{"compound": "Nb2SnB", "space_group": "P63/mmc", "method": "r2SCAN meta-GGA", "total magnetic moment per atom [μB per atom]": 0.00}
{"compound": "Y4Ga2O", "space_group": "I4/mmm", "method": "r2SCAN meta-GGA", "total magnetic moment per atom [μB per atom]": 0.00}